Ba1 Ni1 Pu2 S4 in Cmcm | r2SCAN | zz component of the Ba electric-field-gradient tensor in its principal axis system: -5.47 ×10²¹ V/m² | asymmetry parameter η of the Ba EFG tensor: 0.81 | magnitude of e²qQ/h at the Ba site: 31.2 MHz | position of the highest-frequency peak in the barium NQR spectrum: 17.2 MHz | zz component of the Ni electric-field-gradient tensor in its principal axis system: -2.05 ×10²¹ V/m² | asymmetry parameter η of the Ni EFG tensor: 0.96